Formula; Space group; Theory; Result
barium metatitanate (BaTiO3); #36; r2SCAN; unit cell volume (20 atoms) 260.2 Å³
Nb-V-Mo compound NbVMo2; #123; PBEsol; "unit cell volume 60.78 Å³; number of formula units Z 1"